Within DFT (r2SCAN), Li2HoYTe4 (P2/m) (remark: 4f moments left out) is found to have a net magnetic moment of 0.00 μB per formula unit. GaTi₂N MAX phase was studied in DFT (r2SCAN), where its net moment m per formula unit equals 0.00 Bohr magnetons. VBaF₆ (R3̄m, #166) was studied in hybrid DFT (HSE06) (remark: another spin order may be lower), where its total magnetic moment equals 1.00 μB per formula unit. Within DFT (r2SCAN), WAu₃Sr₂Ba₈O₁₆ (P4̄m2, #115) (remark: the magnetic order is undecided) is found to have a total spin moment per formula unit of 1.00 μB. Within r2SCAN+U+rVV10, PbCd2MnCl8 (P2/m) is found to have a total magnetic moment of 0.00 μB per formula unit. rock-salt EuS (Fm-3m) was studied in DFT (r2SCAN), where its magnetic moment equals 7.0 μB per formula unit. Within r2SCAN+rVV10, In2NpBr6 (P21/c) is found to have a magnetic moment of 3.00 μB per formula unit. Within r2SCAN-L, Ni₄Co₃ (I4/mmm, #139) is found to have a total spin moment of 7.59 μB/formula unit. Within DFT (r2SCAN), AlGdSi (I4₁md, #109) is found to have a net magnetic moment of 0.00 μB per formula unit. Within DFT (LDA), TiNiS₂ (P3m1, #156) is found to have a net moment per formula unit of 0.00 μB. Ca7Co2VO12 (R32) was studied in PBE+U (remark: another spin order may be lower), where its net magnetic moment equals 0.99 μB/formula unit. Within WC, Co₆MoW (P6̄m2, #187) (remark: other calculations of this phase find no net moment) is found to have a net moment per formula unit of 1.26 μB. Pb₂MnBa (I4/mmm, #139) was studied in DFT-PBEsol (remark: not the ground state), where its total magnetic moment per formula unit equals 3.91 μB. U2Co2Sn (P4/mbm) was studied in DFT (r2SCAN), where its total magnetic moment equals 2.98 μB per formula unit. Within r2SCAN+U, CrTlCs₂F₆ (Fm3̄m, #225) is found to have a magnetic moment per formula unit of 0.00 μB. ReWS3Se (P3m1) was studied in vdW-DF-cx (remark: another spin order may be lower), where its net moment equals 0.51 μB/formula unit. Within DFT (r2SCAN), WVTiB₆ (P6̄m2, #187) is found to have a net moment m per formula unit of 0.00 Bohr magnetons. Within DFT (r2SCAN), MnVYGe₂ (I4̄m2, #119) is found to have a total magnetic moment of 0.83 μB per formula unit. Within DFT (r2SCAN), V2RuIr (Immm) is found to have a magnetic moment per formula unit of 0.00 μB. InTlI₂ (R3̄m, #166) was studied in r2SCAN+rVV10, where its net magnetic moment equals 0.00 μB/formula unit. CH₄Co₂O₇P₂ (C2/c, #15) was studied in r2SCAN+rVV10, where its magnetic moment per formula unit equals 0.00 μB. Within DFT (r2SCAN), Al₂Cu₃Co₂ (R3m, #160) (remark: another spin order may be lower) is found to have a magnetic moment of 3.30 μB per formula unit. Within DFT (r2SCAN), Zn₂GeSe₄ (I4̄2m, #121) is found to have a M_tot of 0.00 μB per formula unit. Within DFT (r2SCAN), GaPr₂Te (Cmcm, #63) (remark: 4f moments left out; the magnetic order is undecided) is found to have a magnetic moment of 0.35 μB per formula unit.